First-principles data

hexagonal Mo3Ta4 (P6/mmm)
functional: DFT-r2SCAN
volume per atom: 17 Å^3/atom

BaAg2MnS4 (I222), +2.25% shear strain between [001] and [100]
functional: DFT-PBEsol
DOS within ~0.2 eV of EF: 0.372 states/eV per atom
degree of spin polarisation around EF: 86.35 %
highest spin magnetic moment among all atomic sites: 2.853 Bohr magnetons
total energy per atom referenced to zero strain: 0.325 meV atom⁻¹
tangential stress: 0.214 GPa

monoclinic FeCoGe2O6 (C2/c)
functional: DFT-HSE06
magnitude of the largest Fe magnetic moment within atomic spheres: 3.48 Bohr magnetons
magnitude of the largest Co magnetic moment within atomic spheres: 2.61 Bohr magnetons

rhombohedral tetraaluminium tricarbide (R-3m), sheared by +5.4% between the [0001] and [11-20] axes
functional: DFT-r2SCAN
low-frequency dielectric constant: 16

LiAsF6 (R-3), interstitial F, in the growth that favours it most
functional: r²SCAN with HSE06 band edges
energy of formation for net charge +1 with the electron chemical potential at the VBM: 0.92 eV
energy of formation for net charge 0 with the electron chemical potential at the VBM: 2.48 eV
energy of formation for net charge -1 with the electron chemical potential at the VBM: 7.31 eV

orthorhombic PaGe2 (Fddd)
functional: DFT-r2SCAN
remark: the magnetic order is undecided
maximum atomic magnetic moment μ_max: 0.23 Bohr magnetons
magnetization: 0.06 T
absolute DOS spin polarization at EF: 36 %
energy change from FM to the most stable non-FM ordering: 1 meV per magnetic atom

cubic Sr4Sb6O19 (I23)
functional: DFT-r2SCAN
shear modulus μ: 49.9 GPa
E: 127 GPa
Poisson's ratio ν: 0.27
theoretical density: 5.57 g cm⁻³
inverse volume compressibility: 93.9 GPa
universal elastic anisotropy index: 1.1

orthorhombic AgPt6Mg5 (Immm)
functional: DFT-r2SCAN
calculated electronic band gap Eg with SOC included: 0.00 eV

monoclinic AuGe2S2 (C2/m), p-type carriers
functional: r²SCAN with spin–orbit coupling
remark: The undoped crystal's own electrons and holes change the coefficient by 10 μV/K or more up to 10²¹ per cm³ at 300 K, up to 10²¹ at 600 K and up to 10²¹ at 900 K, and the second set's often at heavier doping and lower temperature too. Those values hang on the overlap, and on giving electrons and holes the same relaxation time. r2SCAN can close a real gap. HSE06 gives these bands no gap
(S²σ/τ)_max at T = 900 K: 7.1 ×10¹⁰ W/(m K² s)

orthorhombic ZnAgNaF4 (Imma), Ag vacancy, under the most favorable growth conditions for the defect
functional: r²SCAN with HSE06 band edges
remark: further charges may be stable
defect formation enthalpy with the Fermi energy at midgap: 0.29 eV

trigonal Li4P2S6 (lithium hexathiohypodiphosphate) (P-3m1), N replacing S, Wyckoff position 6i (0.44, 0.56, 0.75), at the chemical potential limit that most favours the defect
functional: r²SCAN with HSE06 band edges
defect formation enthalpy with the Fermi energy at midgap: 1.48 eV

orthorhombic Pd5TiSc2 (Pbam)
functional: DFT-r2SCAN
minimum titanium–palladium bond distance d_min: 2.60 Å
minimum scandium–palladium bond distance d_min: 2.75 Å

c-BN(110)/ScP interface
functional: DFT-r2SCAN
interface energy per unit area: 2.83 J/m2

tetragonal Zn3Mg5 (I4/mcm)
functional: DFT-r2SCAN
bare plasma frequency ωpl: 5.81 eV
Fermi velocity vF (rms): 8.35 ×10⁵ m/s
λ × ρ0: 13.0 ×10⁻¹⁶ Ω m²
lowest plasma frequency ωp: 5.80 eV
plasma frequency along the direction where it is highest: 5.82 eV
ρ0λ along the best axis: 12.9 ×10⁻¹⁶ Ω m²

Fm-3m Ag(100) on Fm-3m NdSe(100)
functional: r²SCAN+rVV10
work of separation per unit area: 1.37 J/m2
minimum distance across the interface d_min: 3.29 Å
ΔΦ (film relative to the substrate): 1.73 eV

ordered inverse spinel magnesium gallium oxide (P4122)
functional: DFT-r2SCAN
stiffness matrix element C11: 350 GPa
stiffness matrix element C12: 91.6 GPa
stiffness matrix element C13: 151 GPa
stiffness matrix element C33: 290 GPa
stiffness matrix element C44: 130 GPa
stiffness matrix element C66: 70.1 GPa

trigonal GaLaGe (P3m1)
functional: DFT-r2SCAN
mean imaginary part of the interband dielectric function from 800 to 2500 nm: 34

monoclinic Zn3SeS2 (Cc), antisite S on the Zn sublattice, 4a (0.02, 0.41, 0.01), allowed μi giving the lowest defect ΔHf
functional: r²SCAN with HSE06 band edges
defect formation enthalpy with the Fermi energy at midgap: 2.78 eV

cubic In8Sb7As (F-43m), (311) surface
functional: DFT-r2SCAN
surface energy: 0.5 J/m2

triclinic Mn9Hf2Sc (P1)
functional: DFT-r2SCAN
max. atomic-sphere spin moment ms: 3.55 Bohr magnetons

orthorhombic MgLa2BaO5 (Immm)
functional: DFT-r2SCAN
Pugh ratio (K/G): 2.07
longitudinal sound velocity: 5.57 km s⁻¹
sound velocity vT (shear mode): 3.02 km s⁻¹
mean acoustic wave velocity: 3.37 km s⁻¹
T_Debye: 402 K
κph,min: 1.0 W/m-K

NaAlTe3 (Pnma)
functional: r²SCAN+rVV10
ΔHf: -0.6 eV per atom

Sr2GeO4 (I4/mmm), at 600 K
functional: DFT-r2SCAN
lattice thermal conductivity along the a axis: 5.0 W/m-K
lattice contribution to the b-axis thermal conductivity: 5.0 W/m-K
lattice thermal conductivity along the c axis: 4.1 W/m-K

Y6In2C (Fm-3m)
functional: DFT-r2SCAN
volume per atom: 26 Å^3/atom